DFT results

When KNb8O14 (Pbam, No. 55) is calculated with r2SCAN meta-GGA, the B is 183 GPa.
When Mg8Sn3Ge (Pm-3m, No. 221) is calculated with r2SCAN meta-GGA, the B is 48.1 GPa.